[DFT (r2SCAN)] Ta2N in P-31m: average imaginary part of the interband relative permittivity (800–2500 nm) = 21